First-principles data

HSE06 gives S on O's site in amorphous ZrO2 (remark: this method missed its lab check; a learned potential made the glass) a σ of the vertical level E − E<sub>V</sub> over sites, q = +2 → +1 of 0.14 eV, a σ of the vertical level E − E<sub>V</sub> over sites, q = +1 → +2 of 0.50 eV, a σ of the vertical level E − E<sub>V</sub> over sites, q = +1 → 0 of 0.47 eV, a σ of the vertical level E − E<sub>V</sub> over sites, q = 0 → +1 of 0.43 eV and a σ of the vertical level E − E<sub>V</sub> over sites, q = -1 → 0 of 0.34 eV.
HSE06 gives a gallium substitutional on titanium (Ga<sub>Ti</sub>) in SrTiO<sub>3</sub> glass (remark: this method missed its lab check; a learned potential made the glass; only 3 of 6 sites gave a value) a σ of the vertical level E − E<sub>V</sub> over sites, q = -3 → -2 of 0.50 eV.
HSE06 gives a cobalt substitutional on aluminum (Co<sub>Al</sub>) in Zr<sub>2</sub>Al<sub>2</sub>O<sub>7</sub> glass (remark: this method missed its lab check; a learned potential made the glass; only 3 of 6 sites gave a value) a σ of the vertical level E − E<sub>V</sub> over sites, q = 0 → +1 of 0.28 eV.
HSE06 gives platinum at an interstitial site (Pt<sub>i</sub>) in SiO<sub>2</sub> glass (remark: this method missed its lab check; a learned potential made the glass; HSE06 spreads holes too much in silica; often inside a band) a σ of the vertical level E − E<sub>V</sub> over sites, q = +1 → +2 of 0.20 eV and a σ of the vertical level E − E<sub>V</sub> over sites, q = 0 → -1 of 0.55 eV.